Crystal & Symmetry & Method & Result \\
\hline
Ba₂Sr₆MnTi₇O₂₄ & No. 35 & r2SCAN+U & Mn quadrupolar coupling magnitude 1.74 MHz; highest Mn NQR frequency 0.484 MHz \\
CoCu2Al8 & C2/m & DFT-r2SCAN & Cu quadrupolar coupling magnitude 5.34 MHz; highest Cu NQR frequency 2.76 MHz \\
Hf₂CoSb & No. 11 & DFT-r2SCAN & Sb quadrupolar coupling magnitude 25.5 MHz; highest Sb NQR frequency 7.56 MHz \\
La2Rh4PdSn3 & P-4m2 & DFT-r2SCAN & Pd quadrupolar coupling magnitude 49.5 MHz; highest Pd NQR frequency 14.9 MHz \\
La₂VIr₃P₄ & No. 115 & DFT-r2SCAN & V quadrupolar coupling magnitude 1.52 MHz; highest V NQR frequency 0.326 MHz \\
LaCu₄P₃ & No. 129 & DFT-r2SCAN & Cu quadrupolar coupling magnitude 6.04 MHz; highest Cu NQR frequency 3.39 MHz \\
CsNdS2 & R-3m & r2SCAN+rVV10 & S quadrupolar coupling magnitude 0.030 MHz; highest S NQR frequency 0.015 MHz \\
BaGaF₆ & No. 166 & DFT-r2SCAN & Ga quadrupolar coupling magnitude 7.13 MHz; highest Ga NQR frequency 3.57 MHz; Vzz(F) -7.38 ×10²¹ V/m²; F quadrupolar asymmetry parameter ηQ 0.15 \\
Sr2Ag6GaAl & C2/m & DFT-r2SCAN & Ga quadrupolar coupling magnitude 23.8 MHz; highest Ga NQR frequency 12.0 MHz; Vzz(Al) 2.02 ×10²¹ V/m²; Al quadrupolar asymmetry parameter ηQ 0.49; Al quadrupolar coupling magnitude 7.16 MHz; highest Al NQR frequency 2.06 MHz \\
Fr₂KInAs₂ & No. 72 & r2SCAN+rVV10 & As quadrupolar coupling magnitude 120 MHz; highest As NQR frequency 60.1 MHz \\
La₈CoZn₂ & No. 12 & DFT-r2SCAN & Zn quadrupolar coupling magnitude 8.30 MHz; highest Zn NQR frequency 2.40 MHz \\
SrCaMg₆ & No. 38 & DFT-r2SCAN & Ca quadrupolar coupling magnitude 0.873 MHz; highest Ca NQR frequency 0.182 MHz \\
Cu₂MnSn₃S₈ & No. 166 & DFT-r2SCAN & Mn quadrupolar coupling magnitude 1.14 MHz; highest Mn NQR frequency 0.331 MHz; Vzz(Sn) 4.85 ×10²¹ V/m²; Sn quadrupolar asymmetry parameter ηQ 0.04 \\
La₃AlGe & No. 69 & DFT-r2SCAN & Ge quadrupolar coupling magnitude 42.1 MHz; highest Ge NQR frequency 7.00 MHz \\
NaBO₂ & No. 167 & DFT-r2SCAN & B quadrupolar coupling magnitude 2.39 MHz; highest B NQR frequency 1.31 MHz \\
RbAgMgS₂ & No. 67 & r2SCAN+rVV10 & S quadrupolar coupling magnitude 8.40 MHz; highest S NQR frequency 4.29 MHz \\
Au₄ZnAl & No. 15 & DFT-r2SCAN & Al quadrupolar coupling magnitude 3.05 MHz; highest Al NQR frequency 0.898 MHz \\
LaTiPt₂Al & No. 119 & DFT-r2SCAN & Ti quadrupolar coupling magnitude 13.8 MHz; highest Ti NQR frequency 2.95 MHz; Vzz(Al) 0.53 ×10²¹ V/m²; Al quadrupolar asymmetry parameter ηQ 0.00; Al quadrupolar coupling magnitude 1.87 MHz; highest Al NQR frequency 0.561 MHz \\
C₈H₉CuN₅O₃S & No. 2 & r2SCAN+rVV10 & S quadrupolar coupling magnitude 31.0 MHz; highest S NQR frequency 15.5 MHz \\
Ta3CoAl2C & Fd-3m & DFT-r2SCAN & Co quadrupolar coupling magnitude 55.9 MHz; highest Co NQR frequency 12.0 MHz; Vzz(Al) 0.40 ×10²¹ V/m²; Al quadrupolar asymmetry parameter ηQ 0.00; Al quadrupolar coupling magnitude 1.44 MHz; highest Al NQR frequency 0.431 MHz \\
TiVW & No. 74 & DFT-r2SCAN & V quadrupolar coupling magnitude 1.78 MHz; highest V NQR frequency 0.350 MHz; Vzz(W) 11.7 ×10²¹ V/m²; W quadrupolar asymmetry parameter ηQ 0.43 \\
Hf₆ZnIn₂ & No. 189 & DFT-r2SCAN & In quadrupolar coupling magnitude 331 MHz; highest In NQR frequency 55.1 MHz \\
NaAc₂TaS₆ & No. 148 & r2SCAN+rVV10 & S quadrupolar coupling magnitude 4.46 MHz; highest S NQR frequency 2.53 MHz \\
RuPd4 & I4/m & DFT-r2SCAN & Pd quadrupolar coupling magnitude 44.2 MHz; highest Pd NQR frequency 12.2 MHz \\
Zn2CoBr6 & Ibam & r2SCAN+U+rVV10 & Co quadrupolar coupling magnitude 31.2 MHz; highest Co NQR frequency 6.44 MHz \\
CsRb2CuO2 & I4/mmm & r2SCAN+rVV10 & Rb quadrupolar coupling magnitude 16.7 MHz; highest Rb NQR frequency 8.35 MHz; Vzz(Cu) -10.8 ×10²¹ V/m²; Cu quadrupolar asymmetry parameter ηQ 0.00; Cu quadrupolar coupling magnitude 57.3 MHz; highest Cu NQR frequency 28.6 MHz \\
LaIr₃Pd₂ & No. 191 & DFT-r2SCAN & Pd quadrupolar coupling magnitude 127 MHz; highest Pd NQR frequency 38.1 MHz \\
La₂RuC₄ & No. 72 & DFT-r2SCAN & Ru quadrupolar coupling magnitude 111 MHz; highest Ru NQR frequency 31.8 MHz \\
CsMoF₆ & No. 71 & r2SCAN+U & Mo quadrupolar coupling magnitude 9.30 MHz; highest Mo NQR frequency 2.79 MHz \\
Na₂RhCuH₆ & No. 164 & DFT-r2SCAN & H quadrupolar coupling magnitude 0.061 MHz; highest H NQR frequency 0.049 MHz \\
CuBe₂GaS₄ & No. 121 & DFT-r2SCAN & Be quadrupolar coupling magnitude 0.133 MHz; highest Be NQR frequency 0.067 MHz; Vzz(Ga) -2.89 ×10²¹ V/m²; Ga quadrupolar asymmetry parameter ηQ 0.00; Ga quadrupolar coupling magnitude 12.0 MHz; highest Ga NQR frequency 5.98 MHz \\
CoNi₅Cu₂ & No. 139 & DFT-r2SCAN & Cu quadrupolar coupling magnitude 0.499 MHz; highest Cu NQR frequency 0.249 MHz \\